First-principles data

crystal  symmetry  theory  signed spin polarisation of the current (majority +, minority −) [%]  v_F (rms) [10⁵ m/s]  lowest intraband plasma frequency over all polarization directions [eV]  resistivity scaling figure of merit ρ_0 × λ [10⁻¹⁶ Ω m²]  ρ_0λ along the optimal transport axis [10⁻¹⁶ Ω m²]  resistivity × electron MFP, worst axis [10⁻¹⁶ Ω m²]
Cs3In5F12  Im-3m  r2SCAN+rVV10  0.00  4.86  2.54  37.7  37.7  37.7